{"formula": "tetragonal WMoO6", "sg": "P4mm, tetragonal", "xc": "PW91", "unit cell volume [Å³]": 115.1, "number of formula units Z": 1, "volume per atom [Å³]": 14.39}
{"formula": "Mg10GeBi", "sg": "C2", "xc": "SevenNet-0 (machine-learned potential)", "unit cell volume (Z = 2) [Å³]": 549.6, "volume per atom [Å³]": 22.90}
{"formula": "orthorhombic WOs3B4", "sg": "Fmm2, orthorhombic", "xc": "r²SCAN", "unit cell volume (32 atoms) [Å³]": 336.3, "volume per atom [Å³]": 10.51}
{"formula": "KAuS2", "sg": "Pmmm", "xc": "TPSS", "unit cell volume (Z = 1) [Å³]": 110.1}
{"formula": "monoclinic Mg5In2", "sg": "C2/m, monoclinic", "xc": "PBEsol", "unit cell volume (Z = 4) [Å³]": 634.2}
{"formula": "KLiSe", "sg": "P4/nmm", "xc": "LDA", "unit cell volume [Å³]": 134.7, "number of atoms in the cell": 6}
{"formula": "hexagonal ScSb", "sg": "P63/mmc, hexagonal", "xc": "PET-OMat-S (machine-learned potential)", "unit cell volume [Å³]": 104.8, "number of atoms in the cell": 4}
{"formula": "LaCoNiP2", "sg": "I-4m2", "xc": "r²SCAN", "unit cell volume [Å³]": 161.3, "number of formula units Z": 2}